Calculated properties

[r2SCAN meta-GGA] As2CaNi2Y [P6_3/mmc, No. 194]: average volume per atom = 18.8 Å3/atom
[a learned potential, quasi-harmonic to first order, on a structure that the potential relaxed and DFT didn't] B4Co2Fe3 [Immm, No. 71]: MLIP-predicted c-axis CTE at 300 K = 14.2 ppm/K
[r2SCAN meta-GGA] B3C2Gd2Ni3 [P4/nmm, No. 129]: shear modulus = 83 GPa, elastic modulus = 215 GPa
[PBEsol+D3(BJ)] zinc silicon nitride [R3m, No. 160], biaxial ε∥ = -1.5%, (0001) plane: electron effective mass = 0.24 m_0
[DFT (PBE)] zinc-blende GeC [F-43m]: static εr = 11.2
[DFT (PBE)] ordered Sc0.5Ga0.5N [P3m1, No. 156]: directionally averaged hole effective mass (harmonic mean) = 2.433 m_0
[r2SCAN+rVV10] Li5PO [P21/m]: net magnetization = 0.00 Bohr magnetons per atom
[r2SCAN+rVV10] BCsNa2P2 [I4/mmm, No. 139]: shear modulus = 9.2 GPa, elastic modulus = 24.7 GPa
[r2SCAN+rVV10] Cl3In2Na [Cmmm, No. 65]: density = 3.74 g/cm³, E_hull (compound itself excluded from the hull) = 39 meV per atom, cohesive energy = 3.08 eV per atom
[DFT (PBEsol)] Al2As3Ga [Imm2, No. 44] (remark: without LO-TO splitting): highest-frequency Γ mode without LO–TO splitting = 356 cm^-1
[r2SCAN+rVV10] CoHMnO4 [Pm, No. 6]: max. atomic moment = 2.42 Bohr magnetons, μ_0M_s = 0.00 T, energy by which FM order is favored over the best competing order = -34 meV per magnetic atom
[r2SCAN meta-GGA] Al2NiYb [Cmcm, No. 63] (remark: the magnetic order is undecided): max. atomic moment = 0.29 Bohr magnetons, μ_0M_s = 0.00 T, abs((N_↑ − N_↓)/(N_↑ + N_↓)) at EF = 0.0 %, energy by which FM order is favored over the best competing order = 0.0 meV per magnetic atom